DFT results

Zr₃Te₄S₂ (P3m1, no. 156) / r²SCAN+rVV10 / unscreened plasma energy of free electrons 1.55 eV / least unscreened plasma energy over polarisations 0.11 eV / lowest plasmon 17.87 eV / plasmonic quality −ε1/ε2 at 633 nm 0.08 / sunlight absorbed by an opaque piece 60 % / daylight through a 10 nm film 49 %
Ru₂MnW (Fm-3m, no. 225) / DFT (r2SCAN) / unscreened plasma energy of free electrons 3.66 eV / lowest plasmon 10.15 eV / sunlight absorbed by an opaque piece 41 % / daylight through a 10 nm film 9 % / mean interband ε2 from 800 to 2500 nm 29
SnInMg (I4mm, no. 107) / DFT (r2SCAN) / unscreened plasma energy of free electrons 8.84 eV / least unscreened plasma energy over polarisations 7.43 eV / lowest plasmon 12.05 eV / plasmonic quality −ε1/ε2 at 633 nm 1.9 / sunlight absorbed by an opaque piece 13 % / daylight through a 10 nm film 13 %
Au₃CsSi (C2/m, no. 12) / DFT (r2SCAN) / unscreened plasma energy of free electrons 3.14 eV / least unscreened plasma energy over polarisations 1.57 eV / sunlight absorbed by an opaque piece 58 % / daylight through a 10 nm film 42 % / width of hyperbolic range 0.00 eV / mean interband ε2 from 800 to 2500 nm 12